We ran r²SCAN+rVV10 on Ag2MgSiSe4 (space group I-42m) and found that its conventional cell volume (16 atoms) is 397.0 Å³. When Ga2 Ge1 Mn5 (space group I-4m2, tetragonal) is calculated with MACE-MPA-0 (machine-learned potential) (remark: not the ground state), the conventional cell volume (Z = 2) is 209.5 Å³ and the volume per atom is 13.09 Å³. We ran r2SCAN on Si5 Y1 (space group P-3m1, trigonal) and found that its conventional cell volume (Z = 12) is 1453 Å³ and its volume per atom is 20.18 Å³. We ran r2SCAN on Al5 Co1 Mn4 (space group P4/mmm, tetragonal) and found that its conventional cell volume (10 atoms) is 129.8 Å³. We ran r2SCAN on Al2 Ga1 In1 Se6 (space group P-3m1, trigonal) and found that its conventional cell volume (10 atoms) is 242.3 Å³. When Ga1 O12 Sc3 Y4 (space group P-1, triclinic) is calculated with MACE-MPA-0 (machine-learned potential), the conventional cell volume (Z = 1) is 245.2 Å³. We ran LDA on zincblende silicon carbide and found that its conventional cell volume is 81.72 Å³ and its number of atoms in the cell is 8. When WICl2 (space group Cmcm) is calculated with r²SCAN+U, the conventional cell volume (16 atoms) is 534.9 Å³ and the volume per atom is 33.43 Å³. When Ag1 Cu5 Sn2 (space group Pmm2, orthorhombic) is calculated with PBE, the conventional cell volume is 123.9 Å³ and the number of atoms in the cell is 8. We ran PET-OMat-S (machine-learned potential) on Mg2MnNi3 (space group P63/mmc) and found that its conventional cell volume is 162.7 Å³ and its number of atoms in the cell is 12. We ran r²SCAN+D3(BJ) on trigonal selenium (space group P3_121, trigonal) and found that its conventional cell volume (3 atoms) is 81.05 Å³. When Cd2 Hg4 S3 Se3 (space group Cm, monoclinic) is calculated with r2SCAN, the conventional cell volume is 663.0 Å³ and the number of formula units Z is 2.